Simulation summary

DFT-r2SCAN run on RhCo2Ti6 in Immm finished: average Bader charge of Ti = 1.03 e, average Bader charge of Co = -1.81 e, average Bader charge of Rh = -2.54 e
DFT (LDA) run on HfFeMnSi2 in I-4m2 finished: lowest ω_opt(Γ) (< 0 if imaginary) = 136.7 cm-1
DFT-r2SCAN run on Mg2SiO4 in Cmc21 finished: elastic stiffness C44 = 146 GPa, elastic stiffness C55 = 69.4 GPa, elastic stiffness C66 = 44.6 GPa
DFT-r2SCAN run on CoNb2 in I4/mcm finished: real dielectric function ε1(633 nm) = -5.7, imaginary part of the relative permittivity at 633 nm = 33
DFT-r2SCAN run on Sc4RuAl3 in P4/mmm finished: phonon free energy at 50 K = 40 meV/atom, phonon free energy at 100 K = 38 meV/atom, phonon free energy at 200 K = 24 meV/atom, phonon free energy at 298 K = 1 meV/atom, phonon free energy at 600 K = -112 meV/atom, phonon free energy at 1000 K = -322 meV/atom
DFT-PBEsol run on CoGdSi in P4/nmm finished: lowest ω_opt(Γ) (< 0 if imaginary) = 101.3 cm-1
r²SCAN+rVV10 with HSE06 band edges run on MgBa2As2 in Cmc21, native arsenic interstitial (As_i), in the growth regime where the defect forms most readily finished: defect formation energy at the valence band maximum (q = +2) = 1.32 eV, defect formation energy at the valence band maximum (q = +1) = 0.92 eV, defect formation energy at the valence band maximum (q = 0) = 1.61 eV, defect formation energy at the valence band maximum (q = -1) = 2.41 eV, defect formation energy at the valence band maximum (q = -2) = 4.47 eV
DFT-r2SCAN run on SnHgCuAgTe4 in I-4, under 2 GPa finished: lowest ω_opt(Γ) (< 0 if imaginary) = 23.08 cm-1
DFT-r2SCAN run on W2BiKO8 in I-4, using the AgBiW2O8 cell parameters finished: lowest ω_opt(Γ) (< 0 if imaginary) = 51.24 cm-1, average high-frequency dielectric constant = 4.488, long-wavelength index of refraction (isotropic average) = 2.118, birefringence Δn (ne − no) = -0.058
r²SCAN and r²SCAN+rVV10 run on Ag2CdSiSe4 in I-42m finished: highest polar longitudinal optical phonon frequency = 427 cm-1
MS-PBEl run on Al2RhPt in I-4m2 finished: DOS near EF (about ±0.2 eV) = 0.418 states/eV per atom, average Fermi velocity = 5.644 10⁵ m/s
DFT-r2SCAN run on LaGeBO5 in P31 finished: elastic stiffness C11 = 217 GPa, elastic stiffness C12 = 91.6 GPa, elastic stiffness C13 = 103 GPa, elastic stiffness C33 = 268 GPa, elastic stiffness C44 = 64.1 GPa, elastic stiffness C14 = -5.8 GPa